Zr₇Ni₁₀ (Cmce)
functional: DFT-r2SCAN
cell volume: 1026 Å³
number of atoms in the cell: 68

In₅GaN₆ (Cm)
functional: GFN1-xTB (tight binding)
unit cell volume (Z = 2): 396.3 Å³

HfGeO₄ (Cmmm)
functional: DFT-PBE
unit-cell volume: 136.3 Å³
number of formula units Z: 2

Cu₂GaScO₄ (P3̄m1)
functional: SevenNet-l3i5 (machine-learned potential)
volume of the unit cell (8 atoms): 97.46 Å³

In2AlGaS4 (Cm)
functional: DFT-r2SCAN
cell volume V: 384.2 Å³
number of formula units Z: 2
volume per atom: 24.01 Å³

BiSbTe₂I₂ (Pm)
functional: HSE06+D3
unit-cell volume: 225.7 Å³
number of formula units Z: 1

CdHgTe2 (P3m1)
functional: SevenNet-l3i5 (machine-learned potential)
conventional cell volume: 147.1 Å³
number of formula units Z: 1

AgAl (R3̄m)
functional: PET-OMat-S (machine-learned potential)
conventional cell volume (hexagonal axes, 6 atoms): 101.3 Å³

Bi2AsN (P4/mmm)
functional: DFT-PBEsol
conventional cell volume (Z = 1): 86.68 Å³

C₆H₄F₈N₂O₆ (P1̄)
functional: rVV10
unit-cell volume (Z = 1): 271.9 Å³

Hf₂Si₂PI (P4mm)
functional: PET-OMat-S (machine-learned potential)
unit cell volume: 116.7 Å³
number of formula units Z: 1

inverse perovskite Ti₃InN
functional: DFT-PBEsol
unit cell volume (Z = 1): 71.41 Å³

BaSrHfSnO6 (I-4)
functional: DFT-r2SCAN
unit cell volume (20 atoms): 277.9 Å³

ilmenite MgTiO₃
functional: PET-MAD-S 1.6 (machine-learned potential)
unit cell volume (hexagonal axes, Z = 6): 306.6 Å³

AlTe (Fm-3m)
functional: DFT-PBEsol
unit-cell volume (Z = 4): 194.3 Å³
volume per atom: 24.29 Å³

Cd₅PbS₃Se₃ (P3m1)
functional: SevenNet-l3i5 (machine-learned potential)
volume of the conventional unit cell (12 atoms): 355.3 Å³